Simulation summary

crystal, symmetry, theory, bulk modulus [GPa]
Cr₄AlLiO₈, "F4̄3m, No. 216", r²SCAN+U, 178
SnAlLa₆, "P4/mmm, No. 123", r2SCAN meta-GGA, 41
Mo₃TiAs₄, "Pm, No. 6", r2SCAN meta-GGA, 159
Y₄Se₃S₂, "C2/m, No. 12", r2SCAN meta-GGA, 60
Cu₂LaBa₂TlO₇, "Pmm2, No. 25", r2SCAN meta-GGA, 110
Zn₆NbSc₂, "P6/mmm, No. 191", r2SCAN meta-GGA, 105
ordered In₀.₅Al₀.₅Bi, "I4̄2d, No. 122", r2SCAN meta-GGA, 40
ordered K₀.₅Na₀.₅AlSi, "P4mm, No. 99", PET-OMat-S (machine-learned potential), 27